ZrIrAs (Imm2)
functional: PBEsol
cell volume V (Z = 4): 204.2 Å³

Ca2AlTaO6 (R-3)
functional: vdW-DF3-opt2
cell volume V (hexagonal axes, 30 atoms): 335.7 Å³
volume per atom: 11.19 Å³

CrIr4 (I4/m)
functional: SevenNet-l3i5 (machine-learned potential)
cell volume V (Z = 2): 139.9 Å³

Rb2CaNp3O12 (C2/m)
functional: r2SCAN
cell volume V: 670.3 Å³
number of atoms in the cell: 36

CoSnF8 (P-1)
functional: r²SCAN+U
cell volume V: 133.4 Å³
number of formula units Z: 1

CaO2 (Immm)
functional: MS2
cell volume V: 76.94 Å³
number of formula units Z: 2
volume per atom: 12.82 Å³

spinel MgAl2S4
functional: r2SCAN
cell volume V (56 atoms): 1056 Å³

BaPbTa2S6 (P4/mmm)
functional: MACE-MPA-0 (machine-learned potential)
cell volume V (Z = 1): 229.9 Å³

C20H12F2N4O4 (C2/c)
functional: rVV10
cell volume V (168 atoms): 1668 Å³
volume per atom: 9.926 Å³

CuCoScF7 (Cmc21)
functional: r²SCAN+U
cell volume V: 569.6 Å³
number of formula units Z: 4
volume per atom: 14.24 Å³

L12 Mn3Ge (Pm-3m)
functional: r2SCAN
cell volume V: 54.17 Å³
number of formula units Z: 1

Ga5AlSb6 (C222)
functional: r²SCAN0
cell volume V (Z = 2): 682.1 Å³

Ta4Co (Ibam)
functional: MACE-MPA-0 (machine-learned potential)
cell volume V (20 atoms): 338.3 Å³
volume per atom: 16.91 Å³

AgAl7 (P4/mmm)
functional: HSEsol
cell volume V (8 atoms): 129.6 Å³
volume per atom: 16.20 Å³

Sb2S3 (P21/m)
functional: r²SCAN+rVV10
cell volume V: 543.8 Å³
number of formula units Z: 4

NaCrP (P4/nmm)
functional: r²SCAN+rVV10
cell volume V (Z = 2): 105.5 Å³
volume per atom: 17.58 Å³

Cu2CdSnSe2S2 (C2)
functional: r2SCAN
cell volume V: 365.0 Å³
number of formula units Z: 2
volume per atom: 22.81 Å³

SiC (P-6m2)
functional: GFN1-xTB (tight binding)
cell volume V: 19.55 Å³
number of atoms in the cell: 2

YPd2Sn (Fm-3m)
functional: PBEsol
cell volume V (Z = 4): 300.0 Å³
volume per atom: 18.75 Å³

NaYIr3Si3 (P4/nmm)
functional: r2SCAN
cell volume V: 277.3 Å³
number of formula units Z: 2

La2Ga2Si (C2/m)
functional: r2SCAN
cell volume V: 498.0 Å³
number of atoms in the cell: 20
volume per atom: 24.90 Å³

SrLu2HfO6 (R-3)
functional: r2SCAN
cell volume V (hexagonal axes, 30 atoms): 447.5 Å³

CdCu7O8 (P3m1)
functional: PBEsol
cell volume V: 185.6 Å³
number of formula units Z: 1

ScMo (Pm-3m)
functional: r2SCAN
cell volume V: 37.58 Å³
number of formula units Z: 1

hexagonal Ta2N (P-31m)
functional: HSE12
cell volume V: 118.4 Å³
number of atoms in the cell: 9
volume per atom: 13.16 Å³

rhombohedral Sb (R-3m)
functional: PBE
cell volume V (hexagonal axes, 6 atoms): 195.0 Å³

Na3PO4 (P-43n)
functional: r2SCAN
cell volume V (Z = 2): 204.3 Å³
volume per atom: 12.77 Å³

Ni3CoPt2 (Pm)
functional: EAM (force field)
cell volume V: 143.2 Å³
number of atoms in the cell: 12

Pd6InBi11 (Cm)
functional: r2SCAN
cell volume V: 912.2 Å³
number of formula units Z: 2

La2BiO2 (I4/mmm)
functional: r2SCAN
cell volume V: 236.7 Å³
number of atoms in the cell: 10

MgO (P42/mnm)
functional: LAK
cell volume V: 99.04 Å³
number of atoms in the cell: 8

Nb6RhSn (Pm-3)
functional: PBE
cell volume V (8 atoms): 143.8 Å³